crystal, space group, method, result
ScInF6, No. 148, PET-OMAD-S (machine-learned potential), volume of the conventional unit cell (hexagonal axes) 389.4 Å³; number of atoms in the cell 24
Zr2Ti2Si3Ge, No. 6, MACE-MPA-0 (machine-learned potential), volume of the conventional unit cell 131.8 Å³; number of atoms in the cell 8; volume per atom 16.48 Å³
Ir3Si2, P-6m2, DFT (r2SCAN), volume of the conventional unit cell 74.95 Å³; number of atoms in the cell 5
Ag4C4N4TeS3, Pm, DFT (r2SCAN), volume of the conventional unit cell 345.9 Å³; number of formula units Z 1
RuGe2, No. 140, vdW-DF-cx, volume of the conventional unit cell (12 atoms) 187.5 Å³
Ta5VN6, No. 8, PET-OMAD-S (machine-learned potential), volume of the conventional unit cell (24 atoms) 261.6 Å³
Si4Ge3C, No. 156, SevenNet-0 (machine-learned potential), volume of the conventional unit cell 148.8 Å³; number of atoms in the cell 8; volume per atom 18.60 Å³
CuBO2, No. 12, hybrid DFT (HSE06), volume of the conventional unit cell (16 atoms) 183.4 Å³
MgNb2Se6, No. 136, SevenNet-0 (machine-learned potential), volume of the conventional unit cell (Z = 2) 450.3 Å³; volume per atom 25.02 Å³
Ni2PdCuSn4, No. 164, DFT-PBEsol, volume of the conventional unit cell (8 atoms) 142.5 Å³
Bi4Sb2Te9, No. 12, PBE+D3(BJ), volume of the conventional unit cell 987.7 Å³; number of formula units Z 2
SrHf2N3, No. 12, DFT (r2SCAN), volume of the conventional unit cell 318.2 Å³; number of atoms in the cell 24
BaSrSi, No. 62, DFT (r2SCAN), volume of the conventional unit cell (12 atoms) 433.9 Å³; volume per atom 36.16 Å³
V6NiGe, No. 200, SevenNet-l3i5 (machine-learned potential), volume of the conventional unit cell 105.4 Å³; number of formula units Z 1; volume per atom 13.17 Å³
ThPt2Ge2, P4/nmm, PET-OMat-S (machine-learned potential), volume of the conventional unit cell (10 atoms) 193.8 Å³
TiMnIr2, P4/mmm, DFT (r2SCAN), volume of the conventional unit cell 57.20 Å³; number of formula units Z 1